Compound & Space group & System & Functional & Remark & Result \\
\hline
SrFeGaP & P4/nmm & - & r²SCAN & - & asymptotic Curie temperature -1000 K \\
tetragonal Al$_4$PAsSb$_2$ & No. 115 & - & HSE & - & min. optical phonon freq. at Γ (imag. as negative) 65.26 cm⁻¹ \\
MgZn2Se3 & Imm2 & - & r²SCAN & - & r2SCAN electron-phonon coupling constant λ at a doping of 0.1 holes per atom 0.30; Allen–Dynes log-average phonon frequency (0.1 holes/atom, r2SCAN) 9.5 meV; superconducting T$_c$ from an anisotropic r2SCAN calculation at a hole concentration of 0.1 per atom 0.0 K; superconducting T$_c$ at 0.1 holes/atom (r2SCAN) 0.0 K \\
orthorhombic MnMg$_2$Se$_3$ & No. 44 & - & GGA-PBEsol & - & formation energy per atom -0.89 eV atom⁻¹ \\
monoclinic Ga$_2$ZnHgLi$_2$S$_6$ & No. 5 & (130)-oriented surface & r²SCAN & - & surface energy σ 0.45 J m-2 \\
cubic HgRb$_2$Se & No. 225 & - & vdW-DF & - & min. optical phonon freq. at Γ (imag. as negative) 54.11 cm⁻¹ \\
TmIn$_3$ (100)/SrCO$_3$ (101) & - & - & r²SCAN+rVV10 with HSE06 band edges & this method failed a lab check: a barrier's change between two metals on one substrate; 4f levels left out & n-SBH 1.18 eV; p-SBH 5.22 eV \\
monoclinic Y$_6$As$_3$PSe$_2$ & No. 12 & (001)-oriented surface, top layer half a layer of As, then Y and Se & r²SCAN & - & surface energy σ 1.39 J m-2 \\
triclinic SnAl$_2$Si$_3$O$_{11}$ & No. 1 & - & r²SCAN+D3(BJ) & - & calculated smallest valence-to-conduction band gap at the same k-point 3.049 eV \\
trigonal Sn$_3$In$_3$Au$_3$Pd & No. 156 & - & HSE & - & calculated electronic band gap 0.00 eV \\
monoclinic PdHg$_2$Rb$_2$Br$_8$ & No. 12 & - & r²SCAN+SOC & The undoped crystal's own electrons and holes change the coefficient by 10 μV/K or more up to 10¹⁸ per cm³ at 900 K, and the second set's often at heavier doping and lower temperature too. Those values hang on the gap, and on giving electrons and holes the same relaxation time. r2SCAN usually makes a gap too narrow; The holes are so heavy that they may hop rather than move in bands, which the calculation assumes & σ/τ (undoped, best-conducting axis, 900 K) 0.0022 ×10¹⁸ per Ω m s; σ$_2$/τ (undoped, 900 K) 0.00021 ×10¹⁸ per Ω m s; σ/τ (no doping, third principal direction, T = 900 K) 7.5e-05 ×10¹⁸ per Ω m s \\
Cs4LiCa3Br12 & Im-3m & - & r²SCAN+rVV10 & - & asymmetry parameter η of the Ca EFG tensor 0.00; magnitude of e²qQ/h at the Ca site 0.041 MHz; maximum calcium nuclear quadrupole resonance (NQR) frequency 0.009 MHz \\
cubic In$_3$Ho & No. 221 & - & r²SCAN & - & highest phonon frequency ω$_{max}$ 149 cm⁻¹; first moment of the normalized phonon density of states 95 cm⁻¹; Debye temperature θ$_D$ from the average phonon frequency 182 K; largest phonon band gap 0 cm⁻¹; ZPE 17.7 meV per atom; gravimetric heat capacity at constant volume (298 K) 0.192 J g⁻¹ K⁻¹ \\
SnSTe & P63mc & +2% uniaxial strain along [1-100], other dimensions held & HSE03+SOC & - & calculated electronic band gap 0.00 eV \\
tetragonal Sc$_3$S$_4$ & No. 139 & - & r²SCAN & - & volume per atom 19.7 Å3/atom \\
HfTiNbPt & P4mm & - & r²SCAN & - & density of states at the Fermi energy 0.77 per eV per atom \\
K2ScCrO4 & P2/m & - & r²SCAN+U & - & energy above hull (E$_{hull}$) 23 meV per atom; crystallographic density D$_x$ 3.87 g cm⁻³ \\
rhombohedral Zn$_2$Sr$_2$BaSi$_2$ & No. 166 & - & r²SCAN+rVV10 & - & L* (CIELAB colour) 72; a* coordinate in CIELAB color space -5; b* value 3; CIELAB chroma C* 6 \\
zincblende BN & - & Ca diffusing interstitially, 2+ charge state & HSE & In r2SCAN a form with the displaced host atom further from the guest, or the host further rearranged, lies up to 0.3 eV below the lowest compact form; this method missed its lab check & barrier to long-range migration in 3D 2.26 eV \\
C18H12Br2 & P21/c & - & r²SCAN+rVV10 & - & energy above hull (E$_{hull}$) 167 meV per atom; atomisation energy per atom 5.27 eV atom⁻¹; crystallographic density D$_x$ 1.90 g cm⁻³ \\
LaAu4Al8Si & I4/mmm & - & r²SCAN & - & nearest-neighbour Au–Si distance 2.48 angstrom; nearest-neighbour Au–Al distance 2.58 angstrom; nearest-neighbour La–Si distance 3.27 angstrom \\
tetragonal AuZr$_2$Hf & No. 99 & - & r²SCAN & - & ε′(633 nm) -9.2; imaginary relative permittivity (2nk) at 633 nm 29 \\
LaSi3N5 & P212121 & - & r²SCAN & - & mean coefficient of linear thermal expansion at 100 K 1.9 ppm/°C; mean coefficient of linear thermal expansion at 200 K 3.1 ppm/°C; mean coefficient of linear thermal expansion at 300 K 4.1 ppm/°C; mean coefficient of linear thermal expansion at 400 K 4.7 ppm/°C; mean coefficient of linear thermal expansion at 500 K 5.2 ppm/°C; mean coefficient of linear thermal expansion at 700 K 5.7 ppm/°C \\
monoclinic AmSrLiTeO$_6$ & No. 7 & - & r²SCAN & - & magnetisation μ$_{0M}$ 0.56 T \\
BaSrCaMgSi2O8 & P3m1 & electrons & HSE06+SOC & - & Seebeck coefficient α for a doping density of 1e+18/cm³ at 300 K -384 uV/K; Seebeck coefficient α for a doping density of 1e+19/cm³ at 300 K -194 uV/K; Seebeck coefficient α for a doping density of 1e+20/cm³ at 300 K -60 uV/K \\
BiPaO4 & I41/amd & - & r²SCAN & - & net magnetization 0.00 Bohr magnetons per atom \\
trigonal CrPdSe$_3$ & No. 143 & - & r²SCAN+rVV10 & - & volume per atom 20.3 Å3/atom \\
monoclinic Sn$_2$Zn$_4$Te$_3$Se$_3$ & No. 12 & - & PET-OMat-S (machine-learned potential) & - & formation energy per atom -0.34 eV atom⁻¹ \\
orthorhombic NpBN & No. 63 & treated as non-magnetic & r²SCAN & - & K$_0$ 230 GPa \\
monoclinic Ga$_3$InN$_3$As & No. 8 & (010) in-plane biaxial strain of +1% & GFN1-xTB (tight binding) & - & volume per atom 16.1 Å3/atom \\
hexagonal Rh$_3$Co & No. 194 & - & r²SCAN & - & crystallographic density D$_x$ 11.54 g cm⁻³; energy relative to the most stable decomposition products 16 meV per atom; atomisation energy per atom 5.26 eV atom⁻¹; N(E$_F$) 0.78 per eV per atom \\
cubic IrYCa & No. 216 & - & r²SCAN & - & average atomic basin volume of calcium from Bader analysis 14.7 Å3; average atomic basin volume of yttrium from Bader analysis 19.3 Å3; average atomic basin volume of iridium from Bader analysis 44.1 Å3 \\